Computed values

HSE06 predicts that AlGa3Te4 (Pm-3m, No. 221) has a unit cell volume of 198.9 Å³, a number of formula units Z of 1 and a volume per atom of 24.87 Å³.
MACE-MPA-0 (machine-learned potential) predicts that L12 ZrAl3 has a cell volume V of 68.59 Å³ and a number of formula units Z of 1.
PBE+U gives CdMnSiO5 (C2/c, No. 15) a conventional cell volume (Z = 4) of 364.5 Å³.
optPBE-vdW predicts that NiAs-type ScTe has a volume of the conventional unit cell of 104.5 Å³ and a number of formula units Z of 2.
PET-MAD-S 1.6 (machine-learned potential) predicts that Ta4Nb5Rh (P4/mmm, No. 123) has a volume of the conventional unit cell of 176.7 Å³ and a number of formula units Z of 1.
r2SCAN predicts that Tc33Ni9Pd22 (P-6m2, No. 187) has a cell volume V (64 atoms) of 885.8 Å³.
PBEsol gives MnCo (P4/mmm, No. 123) a unit cell volume (Z = 1) of 20.19 Å³.
PET-OMat-S (machine-learned potential) predicts that delta-Al3Ni2 has a conventional cell volume (5 atoms) of 69.02 Å³.
r2SCAN gives Gd2GeO5 (P21/c, No. 14) a volume of the unit cell of 437.1 Å³ and a number of formula units Z of 4.
r2SCAN gives double perovskite Eu2HoTaO6 a volume of the conventional unit cell (20 atoms) of 276.0 Å³.
PBEsol gives La2AgF8 (C2/m) a unit cell volume of 367.4 Å³ and a number of formula units Z of 2.
PBEsol predicts that Si3Ge5O16 (P1, No. 1) has a volume of the conventional unit cell of 302.9 Å³, a number of atoms in the cell of 24 and a volume per atom of 12.62 Å³.